{"compound": "BiVO4", "space_group": "Pbcn", "method": "DFT (r2SCAN)", "energy of the self-trapped electron level below the conduction band edge [eV]": 1.52, "self-trapping energy EST for electrons [eV]": 0.60}
{"compound": "Sr2SiO4", "space_group": "No. 11", "method": "DFT (r2SCAN)", "average Bader volume per Sr atom [Å^3]": 16.6, "average Bader volume per Si atom [Å^3]": 2.9, "average Bader volume per O atom [Å^3]": 16.0}
{"compound": "YPd3", "space_group": "P63/mmc", "method": "DFT (r2SCAN)", "average Bader volume per Y atom [Å^3]": 13.4, "average Bader volume per Pd atom [Å^3]": 18.6}
{"compound": "PdRuF6", "space_group": "P3", "method": "DFT-PBEsol", "theoretical bandgap [eV]": 0.00}
{"compound": "double perovskite Sr2LuIrO6", "system": "at 600 kelvin", "method": "DFT (r2SCAN)", "lattice thermal conductivity along the a axis [W/mK]": 2.0, "lattice thermal conductivity along the b axis [W/mK]": 2.1, "lattice part of the thermal conductivity along c [W/mK]": 2.1}
{"compound": "Li2ZnRhF8", "space_group": "No. 65", "method": "DFT (r2SCAN)", "magnitude of the Zn quadrupole coupling constant [MHz]": 30.8, "maximum zinc nuclear quadrupole resonance (NQR) frequency [MHz]": 8.86, "electric field gradient (EFG) Vzz at rhodium nuclei [×10²¹ V/m²]": -20.2, "quadrupole asymmetry parameter for rhodium": 0.37}
{"compound": "La2Rh3IrGe4", "space_group": "P-4m2", "method": "DFT (r2SCAN)", "imaginary part of the interband dielectric function at 0.5 eV": 35, "imaginary part of the interband dielectric function at 0.75 eV": 26, "imaginary part of the interband dielectric function at 1 eV": 25, "imaginary part of the interband dielectric function at 1.25 eV": 20, "imaginary part of the interband dielectric function at 1.5 eV": 17, "imaginary part of the interband dielectric function at 2 eV": 16}
{"compound": "hexagonal MnNiGe", "space_group": "P63/mmc", "method": "DFT (r2SCAN)", "imaginary part of the interband dielectric function at 3 eV": 15, "imaginary part of the interband dielectric function at 5 eV": 11}
{"compound": "Sr2Au4Ga3Al", "space_group": "No. 115", "method": "DFT (r2SCAN)", "theoretical bandgap [eV]": 0.00}
{"compound": "MgNi2In2", "space_group": "No. 11", "method": "DFT (r2SCAN)", "partial DOS of Ni 3d states at EF per eV and Ni atom": 0.71, "partial DOS of In 5s states at EF per eV and In atom": 0.064, "partial DOS of In 5p states at EF per eV and In atom": 0.45}
{"compound": "NbNi2Zn", "space_group": "No. 225", "method": "DFT (r2SCAN)", "theoretical bandgap [eV]": 0.00}
{"compound": "Ra2YV3O8", "space_group": "No. 65", "method": "r2SCAN+U", "minimum V–O interatomic distance [angstrom]": 1.85, "minimum Y–O interatomic distance [angstrom]": 2.43, "minimum Ra–O interatomic distance [angstrom]": 2.81}
{"compound": "Sc4NiTe", "space_group": "Pnma", "method": "DFT (r2SCAN)", "minimum Sc–Ni interatomic distance [angstrom]": 2.62, "minimum Sc–Te interatomic distance [angstrom]": 2.98}
{"compound": "HfWSi", "space_group": "No. 189", "method": "DFT (r2SCAN)", "bulk modulus B [GPa]": 207}
{"compound": "Ba2YFe3O8", "space_group": "No. 123", "method": "hybrid DFT (HSE06)", "ε∞": 4.88, "refractive index": 2.21, "linear birefringence": 0.050, "normal-incidence reflectance below the band gap": 0.142, "electronic polarizability αe [Å³ per formula unit]": 24.5}
{"compound": "Fddd Sc2Te3(001) on Pmn21 Ag3PS4(100)", "method": "r2SCAN+rVV10 with HSE06 band edges", "Ev(film) - Ev(substrate) [eV]": 2.34, "Ec(film) - Ec(substrate) [eV]": 0.377}
{"compound": "CuInHfS4", "space_group": "No. 74", "system": "Hf-on-In antisite defect, defect formation energy minimized over growth conditions", "method": "r2SCAN with HSE06 band edges", "remark": "further charges may be stable", "formation energy (charge +1, Fermi level at VBM) [eV]": -1.28, "formation energy (charge 0, Fermi level at VBM) [eV]": 0.01}
{"compound": "Co2Fe0.75Ta0.25Ga", "space_group": "No. 225", "system": "disordered solid solution", "method": "DFT (r2SCAN)", "E_mix [meV per atom]": 20.9, "regular solution parameter Ω [eV per shared site]": 0.445, "net spin magnetic moment per atom [μB/atom]": 1.07, "calculated density [g cm⁻³]": 9.65, "excess volume relative to Vegard's law [%]": 0.4}
{"compound": "PdPtZn4", "space_group": "No. 12", "method": "DFT (r2SCAN)", "optical reflectivity R at 450 nm [%]": 47, "optical reflectivity R at 550 nm [%]": 61, "optical reflectivity R at 633 nm [%]": 68, "optical reflectivity R at 650 nm [%]": 69}
{"compound": "Cd4P2I3", "space_group": "No. 61", "system": "geometry from r2SCAN plus rVV10 nonlocal correlation", "method": "r2SCANh", "theoretical bandgap [eV]": 2.52}
{"compound": "cubic GaN(110) on a tetragonal AgInSe2(101) substrate", "method": "r2SCAN+rVV10", "work of separation [J m⁻²]": 0.783, "closest atomic contact across the interface [angstrom]": 2.15, "interface dipole Δ [eV]": -0.109}
{"compound": "Pd8Cu3", "space_group": "No. 12", "method": "DFT (r2SCAN)", "bulk modulus B [GPa]": 178}
{"compound": "Fe2ZrO5", "space_group": "No. 63", "system": "at 300 kelvin", "method": "r2SCAN+U", "cubic anharmonic force as a percentage of the harmonic force at classical thermal displacements": 15, "100 × τ_4ph⁻¹/τ_total⁻¹ for heat-carrying modes": 10, "percent of lattice heat conduction due to interband phonon tunneling": 9}
{"compound": "Co(0001)/M′-fergusonite-structured YTaO4(−111) interface", "method": "r2SCAN+rVV10 with HSE06 band edges", "electron Schottky barrier [eV]": 1.85}